DFT (r2SCAN) run on IrGe on GaAs(001) finished: interface energy = 1.10 J/m²
DFT (r2SCAN) run on Nb2CoB2 (P4/mbm, no. 127) finished: formation energy = -0.66 eV per atom
DFT (r2SCAN) run on cobalt (Co) (P4132, no. 213), arsenic dissolved at low concentration finished: heat of solution of As on Co's site = 0.41 eV, heat of solution of As on Co's site at saturation = 0.83 eV, change of volume by one atom of As on Co's site = 4.0 Å³
DFT (r2SCAN) run on Cu3MnSe4 (I-42m, no. 121), temp. 300 K finished: median free path (heat carriers) = 59 nm, median speed (heat carriers) = 1.7 km/s, median lifetime (heat carriers) = 31 ps